First-principles data

Q: What does r2SCAN with HSE06 band edges give for a missing Ge atom in tetragonal germania?
A: The reorganisation energy λ for electron capture by a centre of charge -1 is 0.47 eV, the average vibrational quantum for electron capture by a centre of charge -1 is 66 meV and the Huang–Rhys factor (lower bound) for electron capture in the -1 charge state is 7.2.

Q: What does HSE06 + SOC give for n-type conduction in marcasite-type ruthenium diphosphide?
A: The (S²σ/τ)_max at T = 300 K is 7.7 ×10¹⁰ W/(m K² s), the (S²σ/τ)_max at T = 600 K is 21 ×10¹⁰ W/(m K² s) and the (S²σ/τ)_max at T = 900 K is 43 ×10¹⁰ W/(m K² s).

Q: What does r2SCANh give for O6 Si1 Ta3 (R-3) (remark: without LO-TO splitting)?
A: The top zone-centre optical mode is 830 cm^-1.

Q: What does DFT (r2SCAN) give for Fe5Si (P-3m1)?
A: The D(EF) is 0.64 per eV per atom.